According to r2SCAN, K4CdZnGe2 in C2/m has an average Bader volume per K atom of 25.0 Å^3, an average Bader volume per Cd atom of 36.3 Å^3, an average Bader volume per Zn atom of 29.9 Å^3 and an average Bader volume per Ge atom of 46.1 Å^3.
According to r2SCAN, NiRhPtAl in I-4m2 has an average Bader volume per Ni atom of 10.5 Å^3, an average Bader volume per Rh atom of 17.2 Å^3, an average Bader volume per Pt atom of 20.4 Å^3 and an average Bader volume per Al atom of 5.1 Å^3.
According to r2SCAN+rVV10, Ba2Au2BiSb in P-6m2 has an average Bader volume per Ba atom of 27.8 Å^3, an average Bader volume per Au atom of 30.9 Å^3, an average Bader volume per Bi atom of 36.2 Å^3 and an average Bader volume per Sb atom of 35.2 Å^3.
According to r2SCAN+U+rVV10, RbPbMnBr5 in C2/c has an average Bader volume per Rb atom of 30.2 Å^3, an average Bader volume per Pb atom of 25.6 Å^3, an average Bader volume per Mn atom of 15.4 Å^3 and an average Bader volume per Br atom of 43.3 Å^3.
According to r2SCAN, Au2AsP2 in C2/m has an average Bader volume per Au atom of 22.5 Å^3, an average Bader volume per As atom of 20.2 Å^3 and an average Bader volume per P atom of 17.6 Å^3.
At the r2SCAN+rVV10 level, Rb6InAs3 in P2_1/m shows an average Bader volume per Rb atom of 30.0 Å^3, an average Bader volume per In atom of 28.9 Å^3 and an average Bader volume per As atom of 48.5 Å^3.
At the r2SCAN level, NbNi12Zn3 in P4/mmm shows an average Bader volume per Nb atom of 11.9 Å^3, an average Bader volume per Ni atom of 11.4 Å^3 and an average Bader volume per Zn atom of 10.5 Å^3.
At the r2SCAN level, Cu2InGaSe4 in I-42m shows an average Bader volume per Cu atom of 15.4 Å^3, an average Bader volume per In atom of 21.0 Å^3, an average Bader volume per Ga atom of 15.1 Å^3 and an average Bader volume per Se atom of 29.5 Å^3.
According to r2SCAN, Pt2CuZn6 in C2/m has an average Bader volume per Pt atom of 19.9 Å^3, an average Bader volume per Cu atom of 11.7 Å^3 and an average Bader volume per Zn atom of 12.0 Å^3.
According to r2SCAN, SrSn2 in Fd-3m has an average Bader volume per Sr atom of 22.3 Å^3 and an average Bader volume per Sn atom of 34.3 Å^3.
According to r2SCAN, Ba2SrTcO6 in P2_1/c has an average Bader volume per Ba atom of 23.7 Å^3, an average Bader volume per Sr atom of 15.3 Å^3, an average Bader volume per Tc atom of 8.8 Å^3 and an average Bader volume per O atom of 14.1 Å^3.
At the r2SCAN level, La2MgPt4Zn3 in P-4m2 shows an average Bader volume per La atom of 21.4 Å^3, an average Bader volume per Mg atom of 6.2 Å^3, an average Bader volume per Pt atom of 26.1 Å^3 and an average Bader volume per Zn atom of 14.1 Å^3.
According to r2SCAN+U, FrCrVF6 in Imma has an average Bader volume per Fr atom of 40.8 Å^3, an average Bader volume per Cr atom of 7.6 Å^3, an average Bader volume per V atom of 10.0 Å^3 and an average Bader volume per F atom of 14.3 Å^3.
According to r2SCAN+rVV10, C9H11NO3S in P21/m has an average Bader volume per C atom of 9.1 Å^3, an average Bader volume per H atom of 6.2 Å^3, an average Bader volume per O atom of 14.9 Å^3, an average Bader volume per N atom of 12.4 Å^3 and an average Bader volume per S atom of 32.8 Å^3.
According to r2SCAN+rVV10, RbAg2YCl6 in R3 has an average Bader volume per Rb atom of 27.7 Å^3, an average Bader volume per Ag atom of 19.9 Å^3, an average Bader volume per Y atom of 14.2 Å^3 and an average Bader volume per Cl atom of 31.2 Å^3.
According to r2SCAN, Ti2TaNb8 in C2/m has an average Bader volume per Ti atom of 12.3 Å^3, an average Bader volume per Ta atom of 19.8 Å^3 and an average Bader volume per Nb atom of 19.0 Å^3.
At the r2SCAN level, TeO3 in P6_322 shows an average Bader volume per Te atom of 8.4 Å^3 and an average Bader volume per O atom of 11.8 Å^3.
At the r2SCAN level, Ti3Al4C6 in R-3m shows an average Bader volume per Ti atom of 8.2 Å^3, an average Bader volume per Al atom of 4.1 Å^3 and an average Bader volume per C atom of 16.6 Å^3.
At the r2SCAN level, Hg3O2F2 in P2_1/c shows an average Bader volume per Hg atom of 20.1 Å^3, an average Bader volume per O atom of 12.1 Å^3 and an average Bader volume per F atom of 14.5 Å^3.
According to r2SCAN+rVV10, K2HgSnI6 in R3 has an average Bader volume per K atom of 23.4 Å^3, an average Bader volume per Hg atom of 29.4 Å^3, an average Bader volume per Sn atom of 26.7 Å^3 and an average Bader volume per I atom of 54.5 Å^3.
At the r2SCAN level, SrPd6Bi4 in P-6m2 shows an average Bader volume per Sr atom of 19.8 Å^3, an average Bader volume per Pd atom of 20.3 Å^3 and an average Bader volume per Bi atom of 24.2 Å^3.
According to r2SCAN, PbCdGeO5 in C2/c has an average Bader volume per Pb atom of 13.4 Å^3, an average Bader volume per Cd atom of 15.5 Å^3, an average Bader volume per Ge atom of 8.1 Å^3 and an average Bader volume per O atom of 14.2 Å^3.
At the r2SCAN+U level, ZnVF6 in P-1 shows an average Bader volume per Zn atom of 8.4 Å^3, an average Bader volume per V atom of 6.5 Å^3 and an average Bader volume per F atom of 13.9 Å^3.
According to r2SCAN, HfZr2N4 in Cmcm has an average Bader volume per Hf atom of 11.0 Å^3, an average Bader volume per Zr atom of 10.4 Å^3 and an average Bader volume per N atom of 13.3 Å^3.
At the r2SCAN level, Ca8AgAl2 in Immm shows an average Bader volume per Ca atom of 19.7 Å^3, an average Bader volume per Ag atom of 61.5 Å^3 and an average Bader volume per Al atom of 65.3 Å^3.
At the r2SCAN+rVV10 level, C7H12O10SZn in Cc shows an average Bader volume per Zn atom of 8.8 Å^3, an average Bader volume per H atom of 2.9 Å^3, an average Bader volume per C atom of 9.1 Å^3, an average Bader volume per O atom of 17.0 Å^3 and an average Bader volume per S atom of 5.2 Å^3.
At the r2SCAN+rVV10 level, NiGe4 in P4/mmm shows an average Bader volume per Ni atom of 12.1 Å^3 and an average Bader volume per Ge atom of 18.1 Å^3.
According to r2SCAN+rVV10, Ca6As2PI3 in C2/m has an average Bader volume per Ca atom of 14.9 Å^3, an average Bader volume per As atom of 42.7 Å^3, an average Bader volume per P atom of 40.4 Å^3 and an average Bader volume per I atom of 48.4 Å^3.
At the r2SCAN level, MnFe2Co3 in P4/mmm shows an average Bader volume per Mn atom of 11.0 Å^3, an average Bader volume per Fe atom of 10.8 Å^3 and an average Bader volume per Co atom of 12.2 Å^3.
According to r2SCAN+rVV10, C7H8O3S in P2_12_12_1 has an average Bader volume per C atom of 8.7 Å^3, an average Bader volume per H atom of 5.6 Å^3, an average Bader volume per O atom of 14.5 Å^3 and an average Bader volume per S atom of 25.1 Å^3.
At the r2SCAN+rVV10 level, PbEuBr4 in R-3m shows an average Bader volume per Pb atom of 25.5 Å^3, an average Bader volume per Eu atom of 21.3 Å^3 and an average Bader volume per Br atom of 40.6 Å^3.
At the r2SCAN level, YHfCu2Sn2 in P-3m1 shows an average Bader volume per Y atom of 17.1 Å^3, an average Bader volume per Hf atom of 15.6 Å^3, an average Bader volume per Cu atom of 16.4 Å^3 and an average Bader volume per Sn atom of 27.7 Å^3.